First-principles data

Experiment gives CuN3 (I41/a) at ambient pressure a band gap of 4.17 eV. DSH predicts that the copper nitride CuN$_3$ (I4$_1$/amd, No. 141) (at 8 GPa) has a theoretical band gap of 2.42 eV.

DFT-r2SCAN gives the gadolinium indium oxide Gd$_5$In$_3$O (I4/mcm, No. 140) a mean onsite force constant of the gadolinium atoms of 89 N/m, a mean onsite force constant of the indium atoms of 70 N/m and a mean onsite force constant of the oxygen atoms of 120 N/m.

MGGAC predicts that B$_2$ClBr$_5$ (Pm, No. 6) has an electron band mass of 2.74 m₀.

DFT-HSE06 gives Sr on Hf's site next to Sr on Hf's site in HfO2 (Pca21) (remark: the host may rearrange around Sr_Hf–Sr_Hf(+2)) a M$_{tot}$ (q = +2) of 2 Bohr magnetons.